First-principles data

NaTbSi2O6 (P21/c) by r2SCAN shifted to the HSE06 gap => static refractive index n(0) 1.62, electronic contribution to the dielectric constant 2.62, n(589 nm) 1.63, long-wavelength refractive-index anisotropy 0.024, birefringence value (Δn) at λ = 589 nm 0.025, Abbe no. 66
K₂InSn₂Cl₇ (Imm2) by r2SCAN+rVV10 shifted to the HSE06 gap => static refractive index n(0) 1.93, electronic contribution to the dielectric constant 3.73, n(589 nm) 2.05, long-wavelength refractive-index anisotropy 0.159, birefringence value (Δn) at λ = 589 nm 0.258, Abbe no. 8.1
CsCeHgS₃ (Cmcm) by r2SCAN+rVV10 shifted to the HSE06 gap => static refractive index n(0) 2.09, electronic contribution to the dielectric constant 4.37, n(589 nm) 2.15, long-wavelength refractive-index anisotropy 0.138, birefringence value (Δn) at λ = 589 nm 0.154, Abbe no. 26
TeO₃ (Pna2₁) by r2SCAN shifted to the HSE06 gap => static refractive index n(0) 2.02, electronic contribution to the dielectric constant 4.08, n(589 nm) 2.09, long-wavelength refractive-index anisotropy 0.061, birefringence value (Δn) at λ = 589 nm 0.061, Abbe no. 19
(CS₂)(S₁₂) (R3̄m) by r2SCAN+rVV10 shifted to the HSE06 gap => static refractive index n(0) 2.23, electronic contribution to the dielectric constant 4.99, n(589 nm) 2.36, long-wavelength refractive-index anisotropy 0.115, birefringence value (Δn) at λ = 589 nm 0.135, Abbe no. 12
C₁₅H₁₃BrN₂ (P1̄) by r2SCAN+rVV10 shifted to the HSE06 gap => static refractive index n(0) 1.87, electronic contribution to the dielectric constant 3.48, n(589 nm) 1.94, long-wavelength refractive-index anisotropy 0.532, birefringence value (Δn) at λ = 589 nm 0.638, Abbe no. 15
RbLu(SO₄)₂ (P2/c) by r2SCAN shifted to the HSE06 gap => static refractive index n(0) 1.63, electronic contribution to the dielectric constant 2.66, n(589 nm) 1.64, long-wavelength refractive-index anisotropy 0.042, birefringence value (Δn) at λ = 589 nm 0.044, Abbe no. 78
SrAl₂Br₈ (P2/c) by r2SCAN+rVV10 shifted to the HSE06 gap => static refractive index n(0) 1.78, electronic contribution to the dielectric constant 3.17, n(589 nm) 1.81, long-wavelength refractive-index anisotropy 0.023, birefringence value (Δn) at λ = 589 nm 0.026, Abbe no. 36
AgRhGeS4 (Imma) by r2SCAN shifted to the HSE06 gap => static refractive index n(0) 3.24, electronic contribution to the dielectric constant 10.5, n(589 nm) 4.01, long-wavelength refractive-index anisotropy 0.080, birefringence value (Δn) at λ = 589 nm 0.195, threshold energy for direct absorption of 1 per micrometer 1.70 eV
Ba5O4(OH)2 (P-3m1) by r2SCAN+rVV10 shifted to the HSE06 gap => static refractive index n(0) 1.83, electronic contribution to the dielectric constant 3.34, n(589 nm) 1.86, long-wavelength refractive-index anisotropy 0.008, birefringence value (Δn) at λ = 589 nm 0.011, Abbe no. 30
Cs₃Sr₂CaF₉ (P3̄m1) by r2SCAN shifted to the HSE06 gap => static refractive index n(0) 1.48, electronic contribution to the dielectric constant 2.20, n(589 nm) 1.49, long-wavelength refractive-index anisotropy 0.000, birefringence value (Δn) at λ = 589 nm 0.000, Abbe no. 88
Rb₂PoBr₂Cl₄ (I4/m) by r2SCAN shifted to the HSE06 gap+SOC => static refractive index n(0) 2.01, electronic contribution to the dielectric constant 4.04, n(589 nm) 2.17, long-wavelength refractive-index anisotropy 0.158, birefringence value (Δn) at λ = 589 nm 0.259, Abbe no. 5.9
CuAlGeTe₄ (I4̄) by r2SCAN+rVV10 shifted to the HSE06 gap => static refractive index n(0) 3.30, electronic contribution to the dielectric constant 10.9, n(589 nm) 3.47, long-wavelength refractive-index anisotropy 0.043, birefringence value (Δn) at λ = 589 nm 0.236, threshold energy for direct absorption of 1 per micrometer 1.38 eV
CeAg₂Br₈ (C2/m) by r2SCAN+rVV10 shifted to the HSE06 gap => static refractive index n(0) 2.10, electronic contribution to the dielectric constant 4.40, n(589 nm) 2.41, long-wavelength refractive-index anisotropy 0.366, birefringence value (Δn) at λ = 589 nm 0.628, threshold energy for direct absorption of 1 per micrometer 2.18 eV
KMnVS₃ (Cmcm) by r2SCAN shifted to the HSE06 gap => static refractive index n(0) 2.92, electronic contribution to the dielectric constant 8.53, n(589 nm) 2.20, long-wavelength refractive-index anisotropy 1.379, birefringence value (Δn) at λ = 589 nm 1.471, threshold energy for direct absorption of 1 per micrometer 1.26 eV
Fr₃RhF₆ (Fm3̄m) by r2SCAN shifted to the HSE06 gap => static refractive index n(0) 1.60, electronic contribution to the dielectric constant 2.57, n(589 nm) 1.62, Abbe no. 64, threshold energy for direct absorption of 1 per micrometer 7.16 eV, calculated blueshift of the absorption onset from the bandgap 2.48 eV